We ran r2SCAN+U on Na₆NiF₈ (Fm-3m) and found that its θ_CW is -1.1 K.